First-principles data

Ta3Ir2PdGaAlIn [Pm] by PET-OMAD-S (machine-learned potential) → unit cell volume (9 atoms) 143.1 Å³
monoclinic zinc tungstate by PET-OMat-S (machine-learned potential) → unit cell volume 138.8 Å³, number of atoms in the cell 12
RhZn3 [I4/mmm] by r2SCAN → unit cell volume (Z = 2) 107.8 Å³, volume per atom 13.47 Å³
Ge2Mg2P3Sb [C2] by r2SCAN → unit cell volume 385.1 Å³, number of formula units Z 2
Al2GaP3 [Imm2] by PET-MAD-S 1.6 (machine-learned potential) → unit cell volume 245.2 Å³, number of formula units Z 2
C7H13Cl2N3O2 [P2_1] by r2SCAN+rVV10 → unit cell volume (54 atoms) 521.6 Å³
As24Co23IrRh24 [Pm] by r2SCAN → unit cell volume 938.2 Å³, number of atoms in the cell 72
C4TiV4 [I4/m] by HSEsol+SOC → unit cell volume 174.6 Å³, number of formula units Z 2
IrS2 [Pa-3] by PBEsol → unit cell volume (12 atoms) 182.5 Å³
CdLiN6Re3 [R3] by PBE → unit cell volume (hexagonal axes, Z = 3) 372.6 Å³
Bi6Te5Se [P3m1] by GFN1-xTB (tight binding) → unit cell volume 361.0 Å³, number of atoms in the cell 12
B2 CoHf [Pm-3m] by PBEsol (remark: not the ground state) → unit cell volume (Z = 1) 30.54 Å³
NbPt8Ti [P-4m2] by r2SCAN → unit cell volume 307.2 Å³, number of atoms in the cell 20
AlGaInO6Sc [Cm] by PBEsol → unit cell volume (Z = 2) 225.7 Å³, volume per atom 11.29 Å³
BiZr5 [P-62m] by r2SCAN → unit cell volume (6 atoms) 140.5 Å³
Al4Co [I4/mmm] by r2SCAN → unit cell volume (Z = 2) 141.2 Å³
Cl5Pb2Rb [P2_1/c] by RPBE → unit cell volume (32 atoms) 1248 Å³, volume per atom 39.00 Å³
Al2As2GaP [Cm] by PBE → unit cell volume (12 atoms) 271.5 Å³, volume per atom 22.63 Å³
copper(I) tetracyanoborate [P-43m] by PET-OMAD-S (machine-learned potential) → unit cell volume (Z = 1) 154.9 Å³
Li7SiZn [P3m1] by PBE → unit cell volume 141.1 Å³, number of formula units Z 1
body-centered cubic lead by optB86b-vdW → unit cell volume (2 atoms) 61.17 Å³
Zn4SSe3 [P-43m] by AM05 → unit cell volume 178.6 Å³, number of atoms in the cell 8
F2OPt [Pnnm] by r2SCAN+rVV10 → unit cell volume (16 atoms) 187.7 Å³
V5C2 [C2/c] by r2SCAN → unit cell volume (Z = 4) 296.0 Å³, volume per atom 10.57 Å³